Computed values

C4H5N3O2 (space group P1), at 2 GPa / HSE12 / calculated E_g: 3.45 eV
triclinic Ag3Zn2In2 (space group No. 2) / DFT (r2SCAN) / calculated E_g: 0.00 eV
orthorhombic Ba4SnSbO (space group No. 63) / r²SCAN+rVV10 / Sn spin moment magnitude (with SOC): 0.00 Bohr magnetons / net spin moment μ_S from a spin-orbit calculation: 0.00 μB per formula unit
B2 IrAl (space group No. 221), +2.25% biaxial strain in the (110) plane / DFT-PBEsol / cell volume per atom: 13.7 Å³ per atom
monoclinic KAgCoCl5 (space group No. 15) / r²SCAN+U+rVV10 / average electron effective mass: 1.60 m0
trigonal Cd3Hg2Zn3S8 (space group No. 156), -1.5% uniaxial strain along [0001], other dimensions held / DFT-PBEsol / average electron effective mass: 0.09 m0
tetragonal La2Rh4PdGe3 (space group No. 115) / DFT (r2SCAN) / mean Bader charge on lanthanum atoms: 1.61 e / mean Bader charge on rhodium atoms: -0.72 e / mean Bader charge on palladium atoms: -0.42 e / mean Bader charge on germanium atoms: 0.02 e
tetragonal SrCuAs (space group No. 129) / PBEsol0 / cell volume per atom: 21.4 Å³ per atom
tetragonal Mg4NbPt5 (space group No. 123) / DFT (r2SCAN) (remark: metallic, and in good metals electrons carry most of the heat) / K/G: 2.08 / longitudinal elastic wave velocity (v_l): 4.48 km s⁻¹ / shear sound velocity: 2.43 km s⁻¹ / Debye-averaged speed of sound: 2.71 km s⁻¹ / θ_D: 323 K / minimum lattice thermal conductivity: 0.83 W m⁻¹ K⁻¹
hexagonal CaY4Si3O13 (space group No. 173) / DFT (r2SCAN) / strongest IR peak position: 948 cm^-1 / integrated intensity of the strongest infrared absorption band: 4423 km/mol / summed IR intensity ΣI_IR: 16085 km/mol / maximum polar-mode LO frequency ω_LO: 1031 cm^-1
orthorhombic Ta3W (space group No. 63) / DFT (r2SCAN) / energy width ΔE of the hyperbolic window: 0.00 eV / interband ε_2 averaged over 800–2500 nm: 23
wurtzite ZnO (space group No. 186), complex formed by In substituting for Zn and Ga substituting for Zn / hybrid DFT (HSE06) / pairing energy for E_F at the VBM (positive means attraction): -0.49 eV / pairing energy for E_F at midgap (positive means attraction): -0.49 eV / pairing energy for E_F at the CBM (positive means attraction): -0.49 eV / pairing energy for neutral defects (positive means attraction): -0.49 eV
CoPd3Al6 (space group P3m1) / DFT (r2SCAN) / ρλ along the worst axis: 22.8 ×10⁻¹⁶ Ω m²
PrAgAl2 (space group R-3m), (02-21) surface / DFT (r2SCAN) / E_surf: 1.13 J m⁻²
monoclinic Mg2ZnN2 (space group No. 12) / DFT (r2SCAN) / α_e: 0.657 / polaron binding energy E_pol (electron): 43 meV / electron polaron effective mass: 0.25 m0 / average LO phonon energy: 65 meV
monoclinic SnHfSi2O8 (space group No. 10), on the lattice of SnGeSi2O8 / PBE0 / calculated lowest direct band-gap energy E_dir: 4.671 eV
rhombohedral NiSnF6 (space group No. 148) / PBEsol+SOC / maximum atom-resolved spin moment: 1.700 Bohr magnetons / magnitude of the largest atomic orbital magnetic moment: 0.179 Bohr magnetons
cubic Ba2NbMoO6 (space group No. 225) / r²SCAN+U / modulus of rigidity: 96.5 GPa / elastic modulus: 243 GPa / transverse contraction ratio: 0.26 / ρ: 6.67 g/cm^3 / inverse volume compressibility: 166 GPa / universal anisotropy index A^U: 0.14
monoclinic Sr2Mg(BO3)2 (space group No. 12) / DFT (r2SCAN) / one-dimensional rms displacement of Sr atoms at 298 K: 0.080 angstrom / one-dimensional rms displacement of Mg atoms at 298 K: 0.075 angstrom / one-dimensional rms displacement of B atoms at 298 K: 0.072 angstrom / one-dimensional rms displacement of O atoms at 298 K: 0.087 angstrom
CdMg4S2Se3 (space group R3m) / r²SCAN+D3(BJ)-ATM / one-third of the trace of the high-frequency dielectric tensor: 4.370 / long-wavelength index of refraction (isotropic average): 2.091 / optical anisotropy Δn (n_e − n_o): -0.008
rhombohedral CdCl2(0001)/tetragonal HgCdTe2(100) [zincblende (110)] interface, coincidence cell 3 / r²SCAN+rVV10 with HSE06 band edges / valence band step from the substrate to the film: -3.60 eV / conduction band step from the substrate to the film: 0.829 eV
cubic Ca6Sn2NF (space group No. 225), neutral missing Ca atom, 30-atom cell / DFT (r2SCAN) / average outward breathing displacement of the defect's nearest neighbours: 0.194 angstrom / largest displacement magnitude among host-lattice atoms: 0.196 angstrom
monoclinic MgPdSi2 (space group No. 11) / DFT (r2SCAN) / ρλ along the worst axis: 62.2 ×10⁻¹⁶ Ω m²
YPtAu (space group Cmcm) / DFT (r2SCAN) / mean Bader charge on yttrium atoms: 1.84 e / mean Bader charge on platinum atoms: -1.16 e / mean Bader charge on gold atoms: -0.68 e